Computed values

Compound & Space group & Theory & n-type doping limit below the conduction band minimum [eV] & p-type doping limit relative to the valence band maximum [eV] \\
\hline
monoclinic strontium calcium silicide (Sr5Ca3Si4) & Pm, monoclinic & the study of doping limits (r2SCAN, against HSE06's band edges) & -0.56 & -0.10 \\